Computed values

Formula	Space group	Functional	Result
NH4N5	#54	r2SCAN+rVV10	occupation n_2p per N atom 3.4; normalized first moment of the occupied N 2p projected density of states about the VBM -3.72 eV; occupation n_1s per H atom 0.5; normalized first moment of the occupied H 1s projected density of states about the VBM -6.42 eV
KSbSiS4	#14	r2SCAN+rVV10	occupation n_3p per K atom 6.0; normalized first moment of the occupied K 3p projected density of states about the VBM -13.00 eV; occupation n_5s per Sb atom 1.9; normalized first moment of the occupied Sb 5s projected density of states about the VBM -7.65 eV; occupation n_5p per Sb atom 2.3; occupation n_3p per Si atom 2.2
SrPd2SiAs	#107	r2SCAN meta-GGA	occupation n_4d per Pd atom 9.4; band center ε_4d − E_F of occupied Pd states -3.40 eV; occupation n_3p per Si atom 2.9; band center ε_3p − E_F of occupied Si states -3.51 eV; occupation n_4s per As atom 1.6; band center ε_4s − E_F of occupied As states -11.37 eV
Ti2Ni2Ag	#127	r2SCAN meta-GGA	occupation n_3d per Ti atom 3.0; band center ε_3d − E_F of occupied Ti states -2.15 eV; occupation n_3d per Ni atom 8.8; band center ε_3d − E_F of occupied Ni states -2.51 eV; occupation n_4d per Ag atom 9.7; band center ε_4d − E_F of occupied Ag states -5.33 eV
Ba3Pd4Zn2In2	#164	r2SCAN meta-GGA	occupation n_5s per In atom 1.4; band center ε_5s − E_F of occupied In states -5.27 eV; occupation n_5p per In atom 1.9; band center ε_5p − E_F of occupied In states -2.70 eV
TaOBr2Cl	#12	r2SCAN+rVV10	occupation n_3p per Cl atom 5.3; normalized first moment of the occupied Cl 3p projected density of states about the VBM -2.26 eV
ZrF4·3H2O	#14	r2SCAN+rVV10	occupation n_4d per Zr atom 1.5; normalized first moment of the occupied Zr 4d projected density of states about the VBM -3.48 eV; occupation n_2p per O atom 5.0; normalized first moment of the occupied O 2p projected density of states about the VBM -2.66 eV; occupation n_1s per H atom 0.3; normalized first moment of the occupied H 1s projected density of states about the VBM -5.72 eV
Zr3Mn	#123	r2SCAN meta-GGA	occupation n_4d per Zr atom 3.2; band center ε_4d − E_F of occupied Zr states -1.43 eV; occupation n_3d per Mn atom 5.5; band center ε_3d − E_F of occupied Mn states -2.78 eV
YNiCu2Zn	#44	r2SCAN meta-GGA	occupation n_3d per Zn atom 10; band center ε_3d − E_F of occupied Zn states -7.42 eV
C9H7N3OS	#2	r2SCAN+rVV10	occupation n_2p per N atom 3.8; normalized first moment of the occupied N 2p projected density of states about the VBM -4.57 eV; occupation n_3p per S atom 3.8; normalized first moment of the occupied S 3p projected density of states about the VBM -3.18 eV
CaZn2(PO4)2	P-1	r2SCAN meta-GGA	occupation n_3d per Zn atom 9.9; normalized first moment of the occupied Zn 3d projected density of states about the VBM -4.09 eV; occupation n_3p per P atom 1.0; normalized first moment of the occupied P 3p projected density of states about the VBM -5.03 eV; occupation n_2p per O atom 5.2; normalized first moment of the occupied O 2p projected density of states about the VBM -2.86 eV
Ba2Bi2O7	#74	r2SCAN meta-GGA	occupation n_5p per Ba atom 5.9; normalized first moment of the occupied Ba 5p projected density of states about the VBM -10.17 eV; occupation n_6s per Bi atom 1.0; normalized first moment of the occupied Bi 6s projected density of states about the VBM -8.53 eV; occupation n_6p per Bi atom 1.1; normalized first moment of the occupied Bi 6p projected density of states about the VBM -3.66 eV
K3Sm3HfS8	#166	r2SCAN+rVV10	occupation n_3p per K atom 6.0; normalized first moment of the occupied K 3p projected density of states about the VBM -12.69 eV; occupation n_5d per Sm atom 1.8; occupation n_5d per Hf atom 2.5; occupation n_3p per S atom 4.9; normalized first moment of the occupied S 3p projected density of states about the VBM -1.54 eV
NiRh4Zn3	Pmmm	r2SCAN meta-GGA	occupation n_3d per Ni atom 8.6; band center ε_3d − E_F of occupied Ni states -2.12 eV; occupation n_4d per Rh atom 8.6; band center ε_4d − E_F of occupied Rh states -2.14 eV; occupation n_3d per Zn atom 10; band center ε_3d − E_F of occupied Zn states -6.76 eV
Rb2KAmCl6	#166	r2SCAN+rVV10	occupation n_4p per Rb atom 6.0; normalized first moment of the occupied Rb 4p projected density of states about the VBM -10.52 eV; occupation n_3p per K atom 6.0; normalized first moment of the occupied K 3p projected density of states about the VBM -12.55 eV; occupation n_6d per Am atom 1.9; occupation n_5f per Am atom 6.3
ErCr4Al8	I4/mmm	r2SCAN meta-GGA	occupation n_5d per Er atom 2.2; band center ε_5d − E_F of occupied Er states -2.49 eV; occupation n_3d per Cr atom 5.1; band center ε_3d − E_F of occupied Cr states -2.46 eV; occupation n_3p per Al atom 2.2; band center ε_3p − E_F of occupied Al states -3.68 eV
cubic Laves phase ZrMo2	-	r2SCAN meta-GGA	occupation n_4d per Zr atom 2.9; band center ε_4d − E_F of occupied Zr states -1.68 eV; occupation n_4d per Mo atom 5.2; band center ε_4d − E_F of occupied Mo states -2.25 eV
Ce2Tc3Cu	#12	r2SCAN meta-GGA	occupation n_3d per Cu atom 9.6; band center ε_3d − E_F of occupied Cu states -3.43 eV
Rb2(HF)(BF4)F	Cm	r2SCAN meta-GGA	occupation n_4p per Rb atom 6.0; normalized first moment of the occupied Rb 4p projected density of states about the VBM -7.00 eV; occupation n_2p per B atom 0.8; normalized first moment of the occupied B 2p projected density of states about the VBM -5.05 eV; occupation n_1s per H atom 0.3; normalized first moment of the occupied H 1s projected density of states about the VBM -4.38 eV
FeIr4Al5	P4/mmm	r2SCAN meta-GGA	occupation n_3d per Fe atom 7.2; band center ε_3d − E_F of occupied Fe states -1.22 eV; occupation n_5d per Ir atom 8.2; band center ε_5d − E_F of occupied Ir states -3.76 eV; occupation n_3p per Al atom 2.2; band center ε_3p − E_F of occupied Al states -4.99 eV
La4Zn5Ge6	Cmc21	r2SCAN meta-GGA	occupation n_4s per Ge atom 1.5; band center ε_4s − E_F of occupied Ge states -8.53 eV; occupation n_4p per Ge atom 3.3; band center ε_4p − E_F of occupied Ge states -2.42 eV
CaLaIr4Si4	#123	r2SCAN meta-GGA	occupation n_3p per Si atom 2.9; band center ε_3p − E_F of occupied Si states -4.34 eV
KCeTe2	#166	r2SCAN+rVV10	occupation n_3p per K atom 6.0; normalized first moment of the occupied K 3p projected density of states about the VBM -14.18 eV; occupation n_5d per Ce atom 1.8; occupation n_4f per Ce atom 1.2; normalized first moment of the occupied Ce 4f projected density of states about the VBM -0.16 eV; occupation n_5s per Te atom 1.7
C10H15Cl2CrO	P-1	r2SCAN+rVV10	occupation n_3d per Cr atom 4.3; normalized first moment of the occupied Cr 3d projected density of states about the VBM -3.18 eV; occupation n_1s per H atom 0.7; normalized first moment of the occupied H 1s projected density of states about the VBM -4.92 eV; occupation n_2p per C atom 2.9; normalized first moment of the occupied C 2p projected density of states about the VBM -4.88 eV
Ca2Pt4InSi3	P-4m2	r2SCAN meta-GGA	occupation n_3p per Si atom 3.0; band center ε_3p − E_F of occupied Si states -4.01 eV
La5Ge2Bi	#140	r2SCAN meta-GGA	occupation n_5d per La atom 2.1; band center ε_5d − E_F of occupied La states -1.61 eV; occupation n_4f per La atom 0.1; band center ε_4f − E_F of occupied La states -1.23 eV; occupation n_4s per Ge atom 1.4; band center ε_4s − E_F of occupied Ge states -7.86 eV
Y6Mg3Zn	#11	r2SCAN meta-GGA	occupation n_4d per Y atom 2.3; band center ε_4d − E_F of occupied Y states -1.10 eV; occupation n_3d per Zn atom 9.9; band center ε_3d − E_F of occupied Zn states -7.07 eV
Sc4PBr6	#55	r2SCAN+rVV10	occupation n_3d per Sc atom 1.8; band center ε_3d − E_F of occupied Sc states -3.19 eV; occupation n_3p per P atom 4.0; band center ε_3p − E_F of occupied P states -3.85 eV; occupation n_4p per Br atom 5.4; band center ε_4p − E_F of occupied Br states -5.10 eV
Ca3Cu6Ga5	Immm	r2SCAN meta-GGA	occupation n_3d per Cu atom 9.7; band center ε_3d − E_F of occupied Cu states -3.30 eV; occupation n_4s per Ga atom 1.4; band center ε_4s − E_F of occupied Ga states -6.45 eV; occupation n_4p per Ga atom 2.8; band center ε_4p − E_F of occupied Ga states -2.64 eV
FeGa2Se4	#111	r2SCAN meta-GGA	occupation n_3d per Fe atom 6.4; normalized first moment of the occupied Fe 3d projected density of states about the VBM -3.03 eV; occupation n_4s per Ga atom 1.1; normalized first moment of the occupied Ga 4s projected density of states about the VBM -7.72 eV; occupation n_4p per Ga atom 1.7; occupation n_4p per Se atom 4.6
LaTi2Rh2	I4/mmm	r2SCAN meta-GGA	occupation n_4d per Rh atom 8.3; band center ε_4d − E_F of occupied Rh states -3.13 eV
CaScZr2N4	Imma	r2SCAN meta-GGA	occupation n_3d per Sc atom 1.5; band center ε_3d − E_F of occupied Sc states -3.61 eV; occupation n_4d per Zr atom 2.2; band center ε_4d − E_F of occupied Zr states -4.33 eV; occupation n_2p per N atom 4.3; band center ε_2p − E_F of occupied N states -4.07 eV